HSE06 predicts that C5H7NO3 [Fdd2] has a theoretical least direct gap of 5.11 eV and a theoretical band gap with spin-orbit coupling of 5.08 eV.

HSE06 predicts that Ni substituting for Mg in melilite-type MgBa2Ge2O7 has a transition level above valence band (+1/0) of 1.82 eV, a transition level below conduction band (+1/0) of 3.70 eV, a transition level above valence band (0/-1) of 5.44 eV and a transition level below conduction band (0/-1) of 0.07 eV.

r2SCAN gives PtZn15O12S4 [Cm] a formation energy of -1.3 eV per atom.

HSE06 gives AuCuO2 [I4122] a sizes of the largest moments within atomic spheres (Cu) of 0.67 μB and a sizes of the largest moments within atomic spheres (Au) of 0.46 μB.

G0W0@r2SCAN (with r2SCAN's spin-orbit coupling added) predicts that ZnHgMg2S4 [I-42m] has a theoretical least direct gap by G0W0 with spin-orbit coupling of 3.28 eV and a theoretical excess of the least direct gap over the band gap by G0W0 with spin-orbit coupling of 0.00 eV.

r2SCAN+U predicts that MoTiCrO6 [P42nm] has an elastic constant (C11) of 310 GPa, an elastic constant (C12) of 208 GPa, an elastic constant (C13) of 168 GPa, an elastic constant (C33) of 433 GPa, an elastic constant (C44) of 124 GPa and an elastic constant (C66) of 228 GPa.

r2SCAN+rVV10 gives NaRbCs4As2 [P-6m2] a hole mass (in the ab plane) of 2.8 m_e and a hole mass (along c) of 8.9 m_e.

r2SCAN gives ZnScYLa [P4mm] a shear modulus of 34.2 GPa, a Young's modulus of 82.1 GPa, a Poisson ratio of 0.20, a density of 5.27 g/cm³, a hydrostatic bulk modulus of 45.8 GPa and a universal anisotropy index of 0.28.

PBEsol gives TaCo [P4/mmm] an elastic Debye temperature of 289.7 K.

r2SCAN+U predicts that MnH2F4 [Fddd] has an energy above hull of 0.0 meV/atom and a density of 3.39 g/cm³.

r2SCAN gives Rh3Sc [I4/mmm] a states at the Fermi level per eV per atom of its element (Sc 3d) of 0.23 and a states at the Fermi level per eV per atom of its element (Rh 4d) of 0.75.

PBEsol gives LaGeAl3 [I4mm] a resistivity times mean free path, ρλ (in the basal plane) of 19.02 10⁻¹⁶ Ω m², a resistivity times mean free path, ρλ (along c) of 12.81 10⁻¹⁶ Ω m², a Poisson's ratio (Hill average) of 0.347, a longitudinal speed of sound in a polycrystal of 4.800 km/s, a transverse speed of sound in a polycrystal of 2.324 km/s and an elastic Debye temperature of 285.1 K.